Simulation summary

Formula & Space group & Method & Result \\
\hline
Ti$_2$Rh & I4/mmm & r2SCAN+D3(BJ)-ATM & unit cell volume (6 atoms) 90.38 Å³ \\
A15-type V$_3$Ge & - & PET-OMAD-S (machine-learned potential) & unit cell volume (Z = 2) 104.0 Å³ \\
NbO$_2$F & P4/mmm & GGA-PBEsol & unit cell volume (4 atoms) 59.86 Å³ \\
Tl$_2$PbBr$_2$I$_2$ & C2/m & GGA-PBEsol & unit cell volume (Z = 2) 520.7 Å³ \\
AgCu$_2$Sn & Pmm2 & MACE-MPA-0 (machine-learned potential) & unit cell volume (Z = 2) 129.4 Å³ \\
ZrF$_2$ & R3m & HSE06+D3 & unit cell volume (hexagonal axes) 125.5 Å³; number of formula units Z 3 \\
Ba$_4$Mn$_2$TiSiO$_{12}$ & R-3m & r²SCAN & unit cell volume (hexagonal axes, 60 atoms) 759.0 Å³ \\
SeO$_2$ & Pbca & r2SCAN+rVV10 & unit cell volume 336.7 Å³; number of atoms in the cell 24; volume per atom 14.03 Å³ \\